First-principles data

Compound; Space group; System; Functional; Remark; Result
BiO₁₄Ru₄Yb₃; R3̄m, #166; -; DFT (r2SCAN); -; magnetic moment 0.0 μB per atom
AgSSe₂SrY; Cmcm, #63; -; DFT-PBEsol; -; "transverse speed of sound in a polycrystal 2.327 km/s; elastic Debye temperature 269.1 K"
gamma-CMo; P6̄m2, #187; -; r2SCAN+SOC; The undoped crystal's own electrons and holes change the coefficient by 10 μV/K or more up to 10²¹ per cm³ at 300 K, up to 10²¹ at 600 K and up to 10²¹ at 900 K, and the second set's often at heavier doping and lower temperature too. Those values hang on the overlap, and on giving electrons and holes the same relaxation time. r2SCAN can close a real gap. HSE06 gives these bands no gap; "undoped Seebeck coefficient (300 K) 6 μV/K; undoped Seebeck coefficient (600 K) 11 μV/K; undoped Seebeck coefficient (900 K) 17 μV/K"
Ge₇Re₄; P4̄c2, #116; -; DFT (r2SCAN); -; nearest neighbours (Re–Ge) 2.47 Å
In6P3AsSb2; P3m1; -; DFT-PBEsol; -; lowest optical phonon at the zone centre (negative if imaginary) 24.46 cm⁻¹
PdSc₂Zr; P4/mmm, #123; +0.5% (001) biaxial strain; optB86b-vdW; -; mean Fermi velocity 2.943 10⁵ m/s
KCmSe₂; R3̄m, #166; -; hybrid DFT (HSE06); -; calculated band gap 2.8 eV
Cl₄CsNaTl₂; Imma, #74; -; r2SCAN+rVV10; -; "field gradient Vzz (Cs) 6.14 ×10²¹ V/m²; field gradient's asymmetry (Cs) 0.48; quadrupole coupling size (Cs) 0.509 MHz; highest NQR line (Cs) 0.107 MHz; field gradient Vzz (Na) -0.53 ×10²¹ V/m²; field gradient's asymmetry (Na) 0.25"
AgAsGe₂Se₆; C2/c, #15; -; r2SCAN+rVV10; -; "mean Bader basin volume (Ag) 20.1 Å³; mean Bader basin volume (Ge) 15.9 Å³; mean Bader basin volume (As) 22.3 Å³; mean Bader basin volume (Se) 29.5 Å³"
Ge₃Sc; Cmcm, #63; -; DFT (r2SCAN); -; "superconducting temperature at other mu star (0.10) 1.8 K; superconducting temperature at other mu star (0.16) 0.45 K"
SrMg4O5; C2/m; -; BEEF-vdW; -; calculated smallest direct gap 3.748 eV
N₄Ta₃V; P6̄m2, #187; (112̄0) face, film 5.8 angstroms in thickness; DFT-PBEsol; doubtful; surface energy 3.3 J/m²
Ac₂O₈PuTl; P2/m, #10; -; hybrid DFT (HSE06); -; calculated least direct gap 2.87 eV
MoCl3; P-31c; -; r2SCAN+U+rVV10 shifted to the HSE06 gap; -; "refractive index at long wavelengths 2.05; electronic permittivity 4.22; refractive index at 589 nm 2.13; birefringence at long wavelengths 0.069; birefringence at 589 nm 0.084; Abbe number 18"
As₂CoLa; Cmmm, #65; -; DFT (r2SCAN); -; "band centre from the Fermi level (filled shells, As 4s) -11.17 eV; electrons per atom (filled shells, As 4p) 3.6; band centre from the Fermi level (filled shells, As 4p) -3.44 eV"
BaRhSn5; P4/mmm; -; DFT (r2SCAN); -; "elastic constant (C11) 109 GPa; elastic constant (C12) 34.5 GPa; elastic constant (C13) 40.2 GPa; elastic constant (C33) 97.2 GPa; elastic constant (C44) 34.3 GPa; elastic constant (C66) 40.9 GPa"
Mg6ZrO8; Fm-3m; Co on Zr's site; r2SCAN with HSE06 band edges; "The perfect crystal gains by a distortion that a defect or a carrier set off in another calculation, so it is probably unstable at 0 K, and these numbers are for the undistorted form; Its formation energy is below zero at every Fermi level, so either the crystal takes up this defect in bulk, or a competing phase that would limit it isn't listed"; "zero phonon line (electron capture at charge 0) 3.70 eV; relaxation energy (electron capture at charge 0) 0.88 eV; mean phonon energy (electron capture at charge 0) 75 meV; lower bound on the Huang Rhys factor (electron capture at charge 0) 11.8; classical barrier to nonradiative capture (electron capture at charge 0) 2.25 eV; emission peak if radiative (electron capture at charge 0) 2.82 eV"
Br₆HMoTl; C2, #5; -; r2SCAN+U+rVV10; -; formation energy -0.6 eV per atom
Ca₂O₆Pu; Pnnm, #58; -; DFT (r2SCAN); -; "hole mass (along c) 1.9 m_e; hole mass (along a) 3.2 m_e; hole mass (along b) 3.5 m_e"
Mn₂NNiPt; P4/mmm, #123; -; DFT (r2SCAN); -; "unscreened plasma energy of free electrons 4.03 eV; least unscreened plasma energy over polarisations 3.33 eV; lowest plasmon 9.45 eV; sunlight absorbed by an opaque piece 45 %; daylight through a 10 nm film 22 %; width of hyperbolic range 0.00 eV"
AsInS₄; I4̄, #82; -; DFT (r2SCAN); signs depend on the cell's orientation; "second-harmonic coefficient (d14) -31.5 pm/V; second-harmonic coefficient (d31) -20.8 pm/V"
amorphous Zn-Al-In-O (cation ratio Zn:Al:In = 51:28:21); -; -; DFT (r2SCAN); a learned potential made the glass; static dielectric constant 12.544
Cd₃Mg₂Se₅; R3̄m, #166; strained +3.6% in shear between [11̄00] and [112̄0]; PET-OMAD-S (machine-learned potential); -; lowest optical phonon at the zone centre (negative if imaginary) 40.04 cm⁻¹
Y3IrIn3Si2; P-62m; -; DFT (r2SCAN); -; "interband ε2 (3 eV) 20; interband ε2 (5 eV) 8.1"
Cu₂GeTe₄; I4̄2m, #121; -; r2SCAN+rVV10; -; "absorption of a small sphere in water (400 to 700 nm) 17 μm²/μm³; absorption of a small sphere in water (700 to 1350 nm) 17 μm²/μm³"
NbO₅V; Pmn2₁, #31; +0.8% (001) biaxial strain; vdW-DF3-opt1; -; "energy relative to the unstrained cell 0.839 meV/atom; mean in-plane stress, positive in tension 1.434 GPa"
Cl₇K₃Mn₂; I4/mmm, #139; -; r2SCAN+U+rVV10; -; largest spin moment within a sphere 4.42 μB
DySe; Fm3̄m, #225; -; r2SCAN, for the best-conducting or the mean polarisation; -; energy of the lowest plasmon for the best-conducting or the mean polarisation 2.82 eV
Li₂MoNa₂O₄; C2/m, #12; -; hybrid DFT (HSE06); doubtful; calculated band gap 1.5 eV
Cl₅KLiNp; C2/c, #15; -; r2SCAN+rVV10; -; magnetic moment 0.5 μB per atom
Cr₃Te₆Tl₂; C2/m, #12; -; r2SCAN+rVV10; the magnetic order is undecided; magnetic moment 0.8 μB per atom
CN₄Ti₂; P3̄m1, #164; same cell size and shape as Hf₂CN₄; DFT (r2SCAN); -; calculated band gap 0.9 eV